compound & symmetry & case & theory & remark & result \\
\hline
trigonal potassium germanium fluoride & - & p-type transport & r2SCAN + spin-orbit coupling & The holes are so heavy that they may hop rather than move in bands, which the calculation assumes & Seebeck coefficient α for a doping density of 1e+18/cm³ at 900 K 942 uV/K; Seebeck coefficient α for a doping density of 1e+19/cm³ at 900 K 743 uV/K; Seebeck coefficient α for a doping density of 1e+20/cm³ at 900 K 545 uV/K; Seebeck coefficient α for a doping density of 1e+21/cm³ at 900 K 346 uV/K \\
Cu2 Hg1 Se1 Sn1 Te3 & Cm & p-type transport & HSE06 + spin-orbit coupling & - & Seebeck coefficient α for a doping density of 1e+18/cm³ at 900 K -85 uV/K; Seebeck coefficient α for a doping density of 1e+19/cm³ at 900 K 26 uV/K; Seebeck coefficient α for a doping density of 1e+20/cm³ at 900 K 211 uV/K; Seebeck coefficient α for a doping density of 1e+21/cm³ at 900 K 95 uV/K \\
κ-aluminium trifluoride & - & mobile electrons & r2SCAN + spin-orbit coupling & - & Seebeck coefficient α for a doping density of 1e+18/cm³ at 900 K -564 uV/K; Seebeck coefficient α for a doping density of 1e+19/cm³ at 900 K -367 uV/K; Seebeck coefficient α for a doping density of 1e+20/cm³ at 900 K -182 uV/K \\
As4 Ga2 Mg1 Sn1 & I-42m & p-type transport & r2SCAN + spin-orbit coupling & The undoped crystal's own electrons and holes change the coefficient by 10 μV/K or more up to 10¹⁸ per cm³ at 900 K, and the second set's often at heavier doping and lower temperature too. Those values hang on the gap, and on giving electrons and holes the same relaxation time. r2SCAN usually makes a gap too narrow. HSE06 gives these bands a gap of 1.10 eV & Seebeck coefficient α for a doping density of 1e+18/cm³ at 900 K 502 uV/K; Seebeck coefficient α for a doping density of 1e+19/cm³ at 900 K 454 uV/K; Seebeck coefficient α for a doping density of 1e+20/cm³ at 900 K 267 uV/K; Seebeck coefficient α for a doping density of 1e+21/cm³ at 900 K 119 uV/K \\
Cs2RbBiF6 & Fm-3m & holes & r2SCAN + spin-orbit coupling & - & Seebeck coefficient α for a doping density of 1e+18/cm³ at 900 K 768 uV/K; Seebeck coefficient α for a doping density of 1e+19/cm³ at 900 K 569 uV/K; Seebeck coefficient α for a doping density of 1e+20/cm³ at 900 K 370 uV/K; Seebeck coefficient α for a doping density of 1e+21/cm³ at 900 K 167 uV/K \\
As4 Be1 Cd1 Ge2 & I-4 & mobile electrons & HSE06 + spin-orbit coupling & - & Seebeck coefficient α for a doping density of 1e+18/cm³ at 900 K -525 uV/K; Seebeck coefficient α for a doping density of 1e+19/cm³ at 900 K -346 uV/K; Seebeck coefficient α for a doping density of 1e+20/cm³ at 900 K -176 uV/K; Seebeck coefficient α for a doping density of 1e+21/cm³ at 900 K -99 uV/K \\
ordered Hg0.5Cd0.5Te & P3m1 & p-type transport & r2SCAN + spin-orbit coupling & The undoped crystal's own electrons and holes change the coefficient by 10 μV/K or more up to 10¹⁹ per cm³ at 300 K, up to 10¹⁹ at 600 K and up to 10²⁰ at 900 K, and the second set's often at heavier doping and lower temperature too. Those values, of which some even have their sign reversed, hang on the gap, and on giving electrons and holes the same relaxation time. r2SCAN usually makes a gap too narrow. HSE06 gives these bands a gap of 0.34 eV & Seebeck coefficient α for a doping density of 1e+18/cm³ at 900 K -75 uV/K; Seebeck coefficient α for a doping density of 1e+19/cm³ at 900 K 14 uV/K; Seebeck coefficient α for a doping density of 1e+20/cm³ at 900 K 200 uV/K; Seebeck coefficient α for a doping density of 1e+21/cm³ at 900 K 78 uV/K \\
Mg2 O6 Sb1 Sc1 & R3 & mobile electrons & r2SCAN + spin-orbit coupling & - & Seebeck coefficient α for a doping density of 1e+18/cm³ at 900 K -645 uV/K; Seebeck coefficient α for a doping density of 1e+19/cm³ at 900 K -449 uV/K; Seebeck coefficient α for a doping density of 1e+20/cm³ at 900 K -270 uV/K; Seebeck coefficient α for a doping density of 1e+21/cm³ at 900 K -146 uV/K \\
Al2 Mo1 O6 & P42/mnm & p-type transport & HSE06 + spin-orbit coupling & - & Seebeck coefficient α for a doping density of 1e+18/cm³ at 900 K 700 uV/K; Seebeck coefficient α for a doping density of 1e+19/cm³ at 900 K 502 uV/K; Seebeck coefficient α for a doping density of 1e+20/cm³ at 900 K 306 uV/K; Seebeck coefficient α for a doping density of 1e+21/cm³ at 900 K 129 uV/K \\
Al2 C1 S1 & P-4m2 & p-type transport & HSE06 + spin-orbit coupling & - & Seebeck coefficient α for a doping density of 1e+18/cm³ at 900 K 755 uV/K; Seebeck coefficient α for a doping density of 1e+19/cm³ at 900 K 563 uV/K; Seebeck coefficient α for a doping density of 1e+20/cm³ at 900 K 376 uV/K; Seebeck coefficient α for a doping density of 1e+21/cm³ at 900 K 226 uV/K \\
As1 Ca2 I1 & R-3m & p-type transport & r2SCAN + spin-orbit coupling & - & Seebeck coefficient α for a doping density of 1e+18/cm³ at 900 K 763 uV/K; Seebeck coefficient α for a doping density of 1e+19/cm³ at 900 K 565 uV/K; Seebeck coefficient α for a doping density of 1e+20/cm³ at 900 K 373 uV/K; Seebeck coefficient α for a doping density of 1e+21/cm³ at 900 K 210 uV/K \\
F6 Ni1 Sr1 & R-3m & mobile electrons & r2SCAN+U + spin-orbit coupling & - & Seebeck coefficient α for a doping density of 1e+18/cm³ at 900 K -892 uV/K; Seebeck coefficient α for a doping density of 1e+19/cm³ at 900 K -693 uV/K; Seebeck coefficient α for a doping density of 1e+20/cm³ at 900 K -495 uV/K; Seebeck coefficient α for a doping density of 1e+21/cm³ at 900 K -295 uV/K \\
Ga7 Pd3 & Im-3m & p-type transport & r2SCAN + spin-orbit coupling & The undoped crystal's own electrons and holes change the coefficient by 10 μV/K or more up to 10²¹ per cm³ at 300 K, up to 10²¹ at 600 K and up to 10²¹ at 900 K, and the second set's often at heavier doping and lower temperature too. Those values hang on the overlap, and on giving electrons and holes the same relaxation time. HSE06 gives these bands no gap & Seebeck coefficient α for a doping density of 1e+18/cm³ at 900 K 5 uV/K; Seebeck coefficient α for a doping density of 1e+19/cm³ at 900 K 5 uV/K; Seebeck coefficient α for a doping density of 1e+20/cm³ at 900 K 5 uV/K; Seebeck coefficient α for a doping density of 1e+21/cm³ at 900 K 3 uV/K \\
ordered SnSe0.5S0.5 & Pmn21 & mobile electrons & r2SCAN + spin-orbit coupling & The undoped crystal's own electrons and holes change the coefficient by 10 μV/K or more up to 10¹⁸ per cm³ at 900 K, and the second set's often at heavier doping and lower temperature too. Those values hang on the gap, and on giving electrons and holes the same relaxation time. r2SCAN usually makes a gap too narrow. HSE06 gives these bands a gap of 1.01 eV & Seebeck coefficient α for a doping density of 1e+18/cm³ at 900 K -504 uV/K; Seebeck coefficient α for a doping density of 1e+19/cm³ at 900 K -401 uV/K; Seebeck coefficient α for a doping density of 1e+20/cm³ at 900 K -233 uV/K; Seebeck coefficient α for a doping density of 1e+21/cm³ at 900 K -108 uV/K \\
silver hexafluorotitanate & P42/mnm & p-type transport & HSE06 + spin-orbit coupling & The holes are so heavy that they may hop rather than move in bands, which the calculation assumes & Seebeck coefficient α for a doping density of 1e+18/cm³ at 900 K 891 uV/K; Seebeck coefficient α for a doping density of 1e+19/cm³ at 900 K 692 uV/K; Seebeck coefficient α for a doping density of 1e+20/cm³ at 900 K 494 uV/K; Seebeck coefficient α for a doping density of 1e+21/cm³ at 900 K 295 uV/K \\
Be2 F5 Tl1 & C2/c & mobile electrons & HSE06 + spin-orbit coupling & - & Seebeck coefficient α for a doping density of 1e+18/cm³ at 900 K -609 uV/K; Seebeck coefficient α for a doping density of 1e+19/cm³ at 900 K -411 uV/K; Seebeck coefficient α for a doping density of 1e+20/cm³ at 900 K -218 uV/K \\